Computed values

CuPdMg6 [I4/mmm, no. 139] by DFT (r2SCAN) → unit-cell volume (Z = 2) 300.3 Å³
Y2Te3 (yttrium(III) telluride) [Fddd, no. 70] by DFT (PBEsol) → volume of the conventional unit cell (80 atoms) 2675 Å³
ScSbSe [P4/nmm] by DFT (r2SCAN) → unit-cell volume 146.3 Å³, number of atoms in the cell 6
SnCa3Sr3GeS8 [R3m, no. 160] by r2SCAN+rVV10 → cell volume V (hexagonal axes) 1192 Å³, number of formula units Z 3, volume per atom 24.84 Å³